Computed values

BaPb5 (P6/mmm, No. 191) by r2SCAN => cell volume V (Z = 1) 200.1 Å³
BaFe2Ge2 (I4/mmm, No. 139) by r2SCAN+rVV10 => unit-cell volume (10 atoms) 210.5 Å³, volume per atom 21.05 Å³
La3ScO6 (R-3, No. 148) by HSE06 => unit-cell volume (hexagonal axes) 984.6 Å³, number of formula units Z 6, volume per atom 16.41 Å³
HfNi3Ge2 (C2/m) by r2SCAN => unit cell volume (36 atoms) 492.5 Å³, volume per atom 13.68 Å³
BiZn2VO6 (P-1, No. 2) by r2SCAN => unit cell volume (20 atoms) 259.8 Å³
CrPt9In2 (P4/mmm, No. 123) by r2SCAN => unit-cell volume (Z = 1) 188.6 Å³
Na8Mo2N4SO3 (P1, No. 1) by r2SCAN => cell volume 289.2 Å³, number of atoms in the cell 18
titanium monoxide (TiO) (F-43m, No. 216) by r2SCAN => unit cell volume 98.61 Å³, number of atoms in the cell 8
Ba6RhPt (Amm2) by r2SCAN+rVV10 => volume of the unit cell (16 atoms) 684.3 Å³, volume per atom 42.77 Å³
rock-salt tin(II) sulfide (Fm-3m, No. 225) by PET-OMAD-S (machine-learned potential) => volume of the unit cell (Z = 4) 189.0 Å³
MnP-type NiSi (Pnma) by r2SCAN => cell volume V (Z = 4) 95.13 Å³
Ba2InTaO6 (Fm-3m) by r2SCAN => cell volume (40 atoms) 572.8 Å³, volume per atom 14.32 Å³
MgZn3Si2S8 (R-3m) by PBEsol => cell volume (hexagonal axes) 746.0 Å³, number of atoms in the cell 42
zero-dimensional perovskite tetracesium lead hexabromide by PBE0 => unit cell volume (hexagonal axes) 2951 Å³, number of atoms in the cell 66, volume per atom 44.71 Å³
InGa7Se5S3 (P3m1, No. 156) by r2SCAN+D3(BJ) => cell volume 382.5 Å³, number of formula units Z 1, volume per atom 23.91 Å³
MgCdS2 (P4/mmm, No. 123) by PET-MAD-S 1.6 (machine-learned potential) => unit cell volume 76.51 Å³, number of formula units Z 1
B3 beryllium telluride by CHGNet 0.3.0+D3(BJ) (machine-learned potential) => unit cell volume (8 atoms) 174.0 Å³
Y3Sc2SiTe5 (C2/m, No. 12) by r2SCAN => cell volume V (Z = 2) 652.6 Å³
YIn4Br7 (C2/m) by r2SCAN+rVV10 => unit-cell volume 802.1 Å³, number of formula units Z 2
Na3LiF4 (Pm-3m, No. 221) by PBEsol => cell volume 92.05 Å³, number of atoms in the cell 8, volume per atom 11.51 Å³
HfZrCTe (P-3m1, No. 164) by r2SCAN => volume of the conventional unit cell (8 atoms) 143.2 Å³, volume per atom 17.90 Å³
B1 lead(II) telluride by r2SCAN => volume of the unit cell 279.1 Å³, number of atoms in the cell 8
LaZrNi2Ge2 (P-3m1, No. 164) by PBEsol => volume of the unit cell (6 atoms) 107.3 Å³, volume per atom 17.89 Å³
BeCd2Se2Te (P3m1, No. 156) by PBEsol => cell volume (6 atoms) 156.9 Å³, volume per atom 26.14 Å³
Ga5PBi2Sb2 (R3m, No. 160) by MACE-MPA-0 (machine-learned potential) => conventional cell volume (hexagonal axes, 30 atoms) 872.3 Å³
Sc2Rh3Au3 (P4mm, No. 99) by r2SCAN => unit cell volume (8 atoms) 129.6 Å³, volume per atom 16.20 Å³
Ti2Pd3 (C2/m, No. 12) by HSE06 (remark: doubtful: it relaxed to a cell whose proportions differ from the given one's by over 8%) => volume of the unit cell 152.3 Å³, number of atoms in the cell 10
PbSn2S2I2 (C2/m, No. 12) by HSEsol => volume of the unit cell (14 atoms) 476.1 Å³
AlV2O4 (Cmmm, No. 65) by r2SCAN => volume of the unit cell (14 atoms) 141.5 Å³
ScPdCuGe2 (I-4m2, No. 119) by PBEsol => cell volume V 161.2 Å³, number of atoms in the cell 10
Zr2ON2 (C2/m) by r2SCAN => cell volume 365.1 Å³, number of formula units Z 6
Pd4Se3S5 (R3, No. 146) by r2SCAN => unit cell volume (hexagonal axes, 36 atoms) 664.1 Å³